First-principles data

Calculations on the GeTe (112̄0) (R3m)/As₂Te₃ (201) (C2/m) interface with r2SCAN+rVV10 yield a work of separation of 0.34 J/m², a shortest distance across of 2.94 Å and an interface dipole of 0.26 eV.
With r2SCAN+rVV10, we obtain for the NaCl (100) (Fm3̄m)/GaAs (110) (F4̄3m) interface, fit 2 a work of separation of 0.278 J/m², a shortest distance across of 2.67 Å and an interface dipole of -1.26 eV.
Calculations on P-3m1 SnS2(0001) on C2/m Lu2Si2O7(010) with r2SCAN+rVV10 yield a work of separation of 0.43 J/m², a shortest distance across of 2.80 Å and an interface dipole of 0.10 eV.
Calculations on P63mc CdS(11-20) on R-3m SnSb2Te4(0001) with r2SCAN+rVV10 yield a work of separation of 0.23 J/m², a shortest distance across of 3.46 Å and an interface dipole of 0.27 eV.
Calculations on the Sr (0001) (P6₃/mmc)/NbIr₃ (111) (Pm3̄m) interface with r2SCAN+rVV10 yield a work of separation of 2.59 J/m², a shortest distance across of 2.85 Å and a contact potential of -2.44 eV.
Calculations on the CuGaSe₂ (110) (I4̄2d)/LaGaO₃ (100) (Pnma) interface with r2SCAN+rVV10 yield a work of separation of 1.22 J/m², a shortest distance across of 1.89 Å and an interface dipole of 1.29 eV.
With r2SCAN+rVV10, we obtain for Fm-3m TaC(100) on Pm-3n V3Ge(100) a work of separation of 3.05 J/m², a shortest distance across of 1.94 Å and a contact potential of -0.0314 eV.
With r2SCAN+rVV10, we obtain for the RuO₂ (100) (P4₂/mnm)/AlTaO₄ (010) (Pbcn) interface (remark: this method failed a lab check: work of separation) a work of separation of 1.10 J/m².
Calculations on P-62m Pd2Si(11-21) on F-43m ZnTe(110) with r2SCAN+rVV10 (remark: this method failed a lab check: work of separation) yield a work of separation of 0.87 J/m².
Calculations on the W (100) (Pm3̄n)/Cu (100) (Fm3̄m) interface with r2SCAN+rVV10 yield a work of separation of 4.77 J/m², a shortest distance across of 2.48 Å and a contact potential of 0.552 eV.
Calculations on Pnma LaInO3(110) on R-3m GeSb2Te4(0001) with r2SCAN+rVV10 yield a work of separation of 0.30 J/m², a shortest distance across of 3.09 Å and an interface dipole of -0.33 eV.
With r2SCAN+rVV10, we obtain for the BiOI (001) (P4/nmm)/LaOF (001) (P4/nmm) interface, fit 3 a work of separation of 0.266 J/m², a shortest distance across of 3.02 Å and an interface dipole of -0.932 eV.
With r2SCAN+rVV10, we obtain for the PdCoO₂ (011̄2) (R3̄m)/ErNiSb (110) (F4̄3m) interface (remark: this method failed a lab check: work of separation) a work of separation of 2.82 J/m².
With r2SCAN+rVV10, we obtain for the RbN₃ (112) (I4/mcm)/GaAs (100) (F4̄3m) interface a work of separation of 0.523 J/m², a shortest distance across of 2.16 Å and an interface dipole of -2.00 eV.
With r2SCAN+rVV10, we obtain for the PrAlO₃ (112̄0) (R3̄c)/GeTe (112̄0) (R3m) interface a work of separation of 0.61 J/m², a shortest distance across of 2.01 Å and an interface dipole of -0.52 eV.
Calculations on the PtS (110) (P4₂/mmc)/CdZnTe₂ (001) (P4̄m2) [zincblende (100)] interface with r2SCAN+rVV10 yield a work of separation of 1.02 J/m², a shortest distance across of 2.33 Å and an interface dipole of 0.94 eV.
Calculations on the AgAlTe₂ (101) (I4̄2d)/Bi₂O₂Te (101) (I4/mmm) interface with r2SCAN+rVV10 yield a work of separation of 0.63 J/m², a shortest distance across of 1.73 Å and an interface dipole of 1.58 eV.
With r2SCAN+rVV10, we obtain for F-43m ZnS(111)B on Pnma ThS2(001), fit 2 a work of separation of 1.13 J/m², a shortest distance across of 2.25 Å and an interface dipole of 0.327 eV.
With r2SCAN+rVV10, we obtain for the Pd₇Se₂ (001) (P2₁/c)/SrGa₄ (101) (I4/mmm) interface a work of separation of 3.06 J/m², a shortest distance across of 2.40 Å and a contact potential of 0.40 eV.
Calculations on P63/mmc Zr(10-11) on P4/mbm Mo3B2(100) with r2SCAN+rVV10 yield a work of separation of 5.22 J/m², a shortest distance across of 2.51 Å and a contact potential of -0.56 eV.
With r2SCAN+rVV10, we obtain for a Ni (111)/LiF (001) stack (remark: this method failed a lab check: a work of adhesion's change between two substrates) a work of separation of 0.40 J/m², a work of adhesion (at most twice the metal's surface energy) of 0.40 J/m² and a contact angle of 147 degrees.
With r2SCAN+rVV10, we obtain for the TaP (101) (I4₁md)/BaZnO₂ (101̄0) (P3₁21) interface (remark: this method failed a lab check: work of separation) a work of separation of 2.23 J/m².
With r2SCAN+rVV10, we obtain for a Ce (111)/Pb-terminated PbTiO₃ (100) stack (remark: this method failed its lab check) a work of separation of 1.42 J/m², a work of adhesion (at most twice the metal's surface energy) of 1.42 J/m² and a contact angle of 91 degrees.
Calculations on the Ru (101̄0) (P6₃/mmc)/Cu (111) (Fm3̄m) interface with r2SCAN+rVV10 yield a work of separation of 3.90 J/m², a shortest distance across of 2.39 Å and a contact potential of -0.0969 eV.